DFT results

Crystal	Space group	Method	Highest polar longitudinal frequency [cm-1]
tetragonal Y2Zr2O5Se2	I4/mmm, #139	r2SCAN	940
cubic K3Sb	-	r²SCAN and r²SCAN+rVV10	132
double perovskite Sr2DyRuO6	-	r²SCAN and HSE06	731
cubic barium gold antimonide Ba2AuSb	Fm-3m, #225	r²SCAN and r²SCAN+rVV10	130
CuHPO4	R-3	r²SCAN and HSE06	3365
monoclinic strontium chromium tin oxide Sr2CrSnO6	C2/m, #12	r²SCAN+U and HSE06	784
cubic potassium platinum hydride K2PtH6	Fm-3m, #225	r2SCAN	1817
orthorhombic potassium zirconium oxide K2ZrO3	Pnma, #62	r2SCAN	759